Simulation summary

PdHgLi2Br6 [P1]
functional: r²SCAN+rVV10
unit cell volume (Z = 1): 261.2 Å³

Zr2Te [P6_3/mmc]
functional: DFT-HSE06
unit cell volume: 144.8 Å³
number of formula units Z: 2

Zr3Si3N8 [R3]
functional: MACE-MPA-0+D3(BJ) (machine-learned potential)
volume of the conventional unit cell (hexagonal axes): 485.6 Å³
number of formula units Z: 3

Nb2TaTiN4 [P3m1]
functional: DFT-r2SCAN
unit-cell volume (Z = 1): 84.70 Å³

C6H14Ge3N2O6 [P2_12_12]
functional: r²SCAN+rVV10
unit cell volume (62 atoms): 571.0 Å³

Ga2Ag2SrBa [P-3m1]
functional: DFT-r2SCAN
unit-cell volume: 165.7 Å³
number of formula units Z: 1

Ba3RuPd4Au4 [P2]
functional: DFT-PBEsol
unit cell volume (24 atoms): 494.4 Å³

Ni5MnCoFe7 [P4mm]
functional: DFT-PBEsol
remark: doubtful
volume of the unit cell (Z = 1): 149.1 Å³

h-BN
functional: vdW-DF-cx
unit-cell volume: 35.05 Å³
number of atoms in the cell: 4

Ti3SbO2 [P-3m1]
functional: DFT-PBEsol
unit cell volume (6 atoms): 75.54 Å³

B3P2As [Pmm2]
functional: DFT-PBEsol
volume of the unit cell: 146.5 Å³
number of atoms in the cell: 12
volume per atom: 12.21 Å³

Ta2ScLaO8 [I-4]
functional: DFT-PBE
unit cell volume: 306.9 Å³
number of atoms in the cell: 24

GeO2 [Pa-3]
functional: SCAN+rVV10
volume of the unit cell: 103.2 Å³
number of atoms in the cell: 12

PdRuHfSi2 [I-4m2]
functional: PET-OMat-S (machine-learned potential)
unit cell volume (10 atoms): 155.7 Å³

CaNiGe2O6 [C2/c]
functional: r²SCAN+U
conventional cell volume: 471.2 Å³
number of atoms in the cell: 40

MoWN2 [P-3m1]
functional: DFT-PBEsol
volume of the conventional unit cell (4 atoms): 39.58 Å³
volume per atom: 9.895 Å³

TiPt2MgO4 [C2/m]
functional: DFT-r2SCAN
volume of the conventional unit cell (16 atoms): 183.5 Å³

Al3W [Pmm2]
functional: MACE-MPA-0 (machine-learned potential)
unit cell volume (Z = 1): 61.24 Å³
volume per atom: 15.31 Å³

CuNb2 [P4/mmm]
functional: DFT-PBE
cell volume V (Z = 1): 54.50 Å³
volume per atom: 18.17 Å³

Nb2Co3Al3 [P4mm]
functional: GAM
unit cell volume (8 atoms): 109.8 Å³

Co6NbTa [P-6m2]
functional: DFT-PBEsol
unit cell volume (8 atoms): 92.77 Å³

AlGa5P4As2 [Cm]
functional: DFT-r2SCAN
volume of the unit cell: 506.2 Å³
number of formula units Z: 2

GaAl3Te2Se2 [P3m1]
functional: PET-OMat-S+D3(BJ) (machine-learned potential)
unit cell volume: 218.7 Å³
number of formula units Z: 1

L12 Fe3Pt [Pm-3m]
functional: r²SCAN+rVV10
volume of the unit cell: 51.92 Å³
number of formula units Z: 1